Zr2N2Te (space group P63/mmc) was studied in PET-OMAD-S (machine-learned potential), where its volume of the unit cell (Z = 2) equals 163.3 Å³.